DFT results

## cubic HfWCr4 (F-43m)
r2SCAN meta-GGA results
ε′(633 nm): 9.7
dielectric loss factor ε″ at 633 nm wavelength: 50

## orthorhombic SrPd2Zn3 (Cmcm)
r2SCAN meta-GGA results
ε′(633 nm): -7.7
dielectric loss factor ε″ at 633 nm wavelength: 11

## Y8SiAs3Te4 (R-3m)
r²SCAN+rVV10 results
ε′(633 nm): 6.6
dielectric loss factor ε″ at 633 nm wavelength: 6.8

## orthorhombic YZrCu6 (Pmm2)
r2SCAN meta-GGA results
ε′(633 nm): -4.2
dielectric loss factor ε″ at 633 nm wavelength: 16

## Sr2Pt4Al3Sn (P-4m2)
r2SCAN meta-GGA results
ε′(633 nm): -11
dielectric loss factor ε″ at 633 nm wavelength: 16

## orthorhombic TiIrGa2 (Cmcm)
r2SCAN meta-GGA results
ε′(633 nm): -1.1
dielectric loss factor ε″ at 633 nm wavelength: 21

## tetragonal Mg5Hf (P4/mmm)
r2SCAN meta-GGA results
ε′(633 nm): -31
dielectric loss factor ε″ at 633 nm wavelength: 29

## orthorhombic Ba6Au5Bi (Immm)
r2SCAN meta-GGA results
ε′(633 nm): -1.7
dielectric loss factor ε″ at 633 nm wavelength: 11

## orthorhombic Sr7Sn3N2 (Cmmm)
r2SCAN meta-GGA results
ε′(633 nm): 8.8
dielectric loss factor ε″ at 633 nm wavelength: 11

## cubic CoIrZnGa (F-43m)
r2SCAN meta-GGA results
ε′(633 nm): -11
dielectric loss factor ε″ at 633 nm wavelength: 21

## hexagonal Cu6AuGe2 (P-62m)
r2SCAN meta-GGA results
ε′(633 nm): -12
dielectric loss factor ε″ at 633 nm wavelength: 14

## orthorhombic Pd5PtIn2 (Pbam)
r2SCAN meta-GGA results
ε′(633 nm): -12
dielectric loss factor ε″ at 633 nm wavelength: 31

## Pt7SnSb2 (I4/mmm)
r2SCAN meta-GGA results
ε′(633 nm): -6.3
dielectric loss factor ε″ at 633 nm wavelength: 21

## cubic ordered YTe0.25Se0.75 (Pm-3m)
r²SCAN+rVV10 results
ε′(633 nm): -4.6
dielectric loss factor ε″ at 633 nm wavelength: 2.1

## HfCuAu (P4/mmm)
r2SCAN meta-GGA results
ε′(633 nm): 7.5
dielectric loss factor ε″ at 633 nm wavelength: 22

## orthorhombic NbVW (Cmme)
r2SCAN meta-GGA results
ε′(633 nm): -4.9
dielectric loss factor ε″ at 633 nm wavelength: 27

## tetragonal Mg5RhAg4 (P4/mmm)
r2SCAN meta-GGA results
ε′(633 nm): -12
dielectric loss factor ε″ at 633 nm wavelength: 13

## Ca2Au3Bi (Pmm2)
r2SCAN meta-GGA results
ε′(633 nm): -1.7
dielectric loss factor ε″ at 633 nm wavelength: 12

## cubic V6CrAl (Pm-3)
r2SCAN meta-GGA results
ε′(633 nm): -6.6
dielectric loss factor ε″ at 633 nm wavelength: 30

## tetragonal Ti2TaAuC (P4/mmm)
r2SCAN meta-GGA results
ε′(633 nm): 15
dielectric loss factor ε″ at 633 nm wavelength: 22

## orthorhombic Sc6Ru5Pt (Cmmm)
r2SCAN meta-GGA results
ε′(633 nm): 1.9
dielectric loss factor ε″ at 633 nm wavelength: 11

## orthorhombic Mg3Zr5 (Pmm2)
r2SCAN meta-GGA results
ε′(633 nm): -6.8
dielectric loss factor ε″ at 633 nm wavelength: 24

## tetragonal Cr2MnRu (P4mm)
r2SCAN meta-GGA results
ε′(633 nm): 15
dielectric loss factor ε″ at 633 nm wavelength: 26

## rhombohedral Zr5P2Te4 (R-3m)
r²SCAN+rVV10 results
ε′(633 nm): 4.0
dielectric loss factor ε″ at 633 nm wavelength: 16